Computed values

DFT (LDA) gives C3H5Sb3O8 [Cmc21] a cell volume V (Z = 4) of 780.7 Å³.

DFT-PBE predicts that NiCo3Si4 [R3] has a cell volume V (hexagonal axes, 24 atoms) of 263.7 Å³.

optB88-vdW predicts that Hf3ScBi2As2 [P3m1] has a cell volume V of 185.3 Å³ and a number of atoms in the cell of 8.

DFT (r2SCAN) predicts that MgFe2B6 [Immm] has a cell volume V (18 atoms) of 151.9 Å³.

r²SCAN+rVV10 gives Cs3RbCr3GeBr6Cl6 [R-3m] a cell volume V (hexagonal axes) of 1684 Å³, a number of formula units Z of 3 and a volume per atom of 28.07 Å³.

DFT (r2SCAN) predicts that RbNaPbTiO4 [R3] has a cell volume V (hexagonal axes, Z = 3) of 452.2 Å³.

DFT (r2SCAN) gives Nb2SnC MAX phase [P63/mmc] a cell volume V of 127.2 Å³ and a number of formula units Z of 2.

DFT (r2SCAN) gives Rh4Al [I4/m] a cell volume V (10 atoms) of 136.8 Å³ and a volume per atom of 13.68 Å³.

DFT-PBEsol gives AgCuTlInTe4 [I-4] a cell volume V of 508.5 Å³ and a number of formula units Z of 2.

DFT-PBEsol gives Mg3Hg4Se2Te5 [R3m] a cell volume V (hexagonal axes) of 1344 Å³ and a number of formula units Z of 3.

DFT (r2SCAN) predicts that K2TcFCl5 [I4mm] has a cell volume V of 445.4 Å³ and a number of formula units Z of 2.

SG4 predicts that Hf3ZrNi4Ga2Bi2 [C2] has a cell volume V of 432.2 Å³ and a number of atoms in the cell of 24.

DFT (r2SCAN) predicts that Ca2B2SiO7 [P-421m] has a cell volume V of 242.5 Å³ and a number of formula units Z of 2.

PET-OMat-S (machine-learned potential) gives ZrNi2Si2 [I4/mmm] a cell volume V (10 atoms) of 137.6 Å³.

DFT-PBEsol gives CuPt4Ag3 [P3m1] a cell volume V of 121.2 Å³ and a number of atoms in the cell of 8.

PET-OMat-S+D3(BJ) (machine-learned potential) predicts that KCuTe [P63/mmc] has a cell volume V of 164.8 Å³ and a number of atoms in the cell of 6.

MACE-MPA-0 (machine-learned potential) predicts that AgSi4 [Fmmm] (remark: doubtful: it relaxed to a cell whose proportions differ from the given one's by over 8%) has a cell volume V of 360.4 Å³, a number of atoms in the cell of 20 and a volume per atom of 18.02 Å³.

DFT-PBEsol predicts that VWO5 [Amm2] has a cell volume V (Z = 2) of 173.1 Å³.

DFT (r2SCAN) gives NdRuSi [P4/nmm] a cell volume V (6 atoms) of 123.7 Å³.

DFT (r2SCAN) gives B82-Zr2Al [P63/mmc] a cell volume V (Z = 2) of 123.4 Å³.

DFT (r2SCAN) predicts that Ti4W2Si3C3 [C2/c] has a cell volume V of 611.5 Å³, a number of atoms in the cell of 48 and a volume per atom of 12.74 Å³.

DFT-PBEsol gives CaZn [Cmcm] a cell volume V of 202.0 Å³ and a number of atoms in the cell of 8.

DFT (r2SCAN) predicts that BaMg2IrGe [P4/mmm] has a cell volume V of 123.4 Å³, a number of formula units Z of 1 and a volume per atom of 24.68 Å³.

DFT (r2SCAN) gives KNaPbBr4 [Imma] a cell volume V of 1072 Å³, a number of formula units Z of 4 and a volume per atom of 38.28 Å³.